BaZn2GeSn [I4mm] was studied in PBEsol, where its unit-cell volume equals 229.9 Å³, its number of formula units Z equals 2 and its volume per atom equals 22.99 Å³.
Within PBEsol, AgLaO2 [P63/mmc] is found to have a unit cell volume (8 atoms) of 151.2 Å³.
Ca5Zr3Ge6SiTeO28 [P1] was studied in r²SCAN, where its unit cell volume (44 atoms) equals 475.6 Å³.
Within r²SCAN, ordered CsBa0.5Sr0.5As0.5Sb0.5 [Pmm2] is found to have a unit cell volume of 283.8 Å³ and a number of atoms in the cell of 6.
wurtzite MgTe was studied in r2SCAN+D3(BJ)-ATM, where its unit cell volume (Z = 2) equals 133.3 Å³ and its volume per atom equals 33.32 Å³.
CuAsO4 [C2/m] was studied in r2SCAN+rVV10, where its unit cell volume equals 125.4 Å³ and its number of atoms in the cell equals 12.
Within r²SCAN, Mo2MnAl2B2 [Cmmm] is found to have a unit cell volume of 165.2 Å³ and a number of formula units Z of 2.
Li2EuTe2 [P-3m1] was studied in r2SCAN+rVV10, where its conventional cell volume equals 138.0 Å³ and its number of formula units Z equals 1.
Within r²SCAN, Y3InO6 [R-3] is found to have a cell volume V (hexagonal axes) of 868.2 Å³ and a number of formula units Z of 6.
Within r²SCAN, InTiTaN4 [Ima2] is found to have a cell volume V (28 atoms) of 343.6 Å³ and a volume per atom of 12.27 Å³.
RbMg3CdP3 [Pmm2] was studied in PET-OMat-S (machine-learned potential), where its volume of the conventional unit cell equals 199.3 Å³, its number of formula units Z equals 1 and its volume per atom equals 24.91 Å³.
BaPtGaGe2 [I4mm] was studied in HSE06, where its volume of the conventional unit cell (10 atoms) equals 216.7 Å³ and its volume per atom equals 21.67 Å³.
Within TM, Li3Zn [Fm-3m] is found to have a volume of the conventional unit cell (16 atoms) of 247.8 Å³ and a volume per atom of 15.49 Å³.
Within r²SCAN, CdCu2O3 [P2/m] is found to have a unit cell volume (6 atoms) of 70.00 Å³.
Ga5P3Sb2 [I-4m2] was studied in BEEF-vdW, where its cell volume V equals 490.4 Å³ and its number of formula units Z equals 2.
Ti4Co2Ge3 [Amm2] was studied in r²SCAN, where its volume of the conventional unit cell equals 263.2 Å³, its number of atoms in the cell equals 18 and its volume per atom equals 14.62 Å³.
NbCr2C2N [Amm2] was studied in PBEsol, where its unit-cell volume (12 atoms) equals 108.1 Å³.
Zn2PbBi [Pm] was studied in PBE, where its volume of the conventional unit cell (4 atoms) equals 97.77 Å³ and its volume per atom equals 24.44 Å³.
KCuPtS3 [P-31m] was studied in r²SCAN, where its volume of the unit cell equals 252.8 Å³ and its number of atoms in the cell equals 12.
ZrSn2C3 [Imm2] was studied in r²SCAN, where its unit-cell volume equals 196.0 Å³, its number of atoms in the cell equals 12 and its volume per atom equals 16.33 Å³.
Within r²SCAN, ReCl3 [R-3m] (remark: it relaxed far from the starting structure) is found to have a conventional cell volume (hexagonal axes, 72 atoms) of 2035 Å³.
Within PBEsol, PtGe2 [Pnnm] is found to have a conventional cell volume (6 atoms) of 104.6 Å³.
MnCoGe [Pnma] was studied in r²SCAN, where its conventional cell volume equals 155.6 Å³ and its number of atoms in the cell equals 12.
tetragonal Mn3Ge was studied in r²SCAN, where its unit cell volume equals 102.7 Å³ and its number of formula units Z equals 2.
In3GaSb4 [Amm2] was studied in r2SCAN+D3(BJ), where its cell volume equals 525.1 Å³, its number of formula units Z equals 2 and its volume per atom equals 32.82 Å³.
Within PBEsol, Zn2MoO5 [C2] is found to have a unit cell volume (16 atoms) of 193.4 Å³.
Sc2CS [P63/mmc] was studied in mBEEF, where its unit cell volume equals 124.2 Å³ and its number of formula units Z equals 2.
Within SevenNet-0 (machine-learned potential), zinc-blende MoN is found to have a cell volume (Z = 4) of 102.0 Å³.
Within SevenNet-l3i5 (machine-learned potential), MnO [R3m] (remark: not the ground state) is found to have a unit cell volume (hexagonal axes) of 253.6 Å³, a number of formula units Z of 9 and a volume per atom of 14.09 Å³.
ScTaVB6 [P6mm] was studied in r²SCAN, where its unit cell volume equals 79.92 Å³, its number of formula units Z equals 1 and its volume per atom equals 8.880 Å³.
fcc Li was studied in LDA, where its volume of the unit cell equals 75.94 Å³, its number of atoms in the cell equals 4 and its volume per atom equals 18.99 Å³.
Within r²SCAN, YFeS2 [I4122] is found to have a unit cell volume (32 atoms) of 661.1 Å³.